Simulation summary

Within DFT-r2SCAN, monoclinic LaCu2O4 (C2/c) (temp. 300 K) is found to have a lattice heat conductivity of 12 W/m-K, a κL (isotopically pure) of 12 W/m-K, a lattice contribution to the thermal conductivity with 100 nm grains of 6.8 W/m-K, a lattice contribution to the thermal diffusivity of 4.3 mm²/s, a heat capacity at constant volume (Cv) of 2.75 MJ/(m³ K) and a Cv-weighted anharmonic phonon linewidth as % of frequency of 1.1.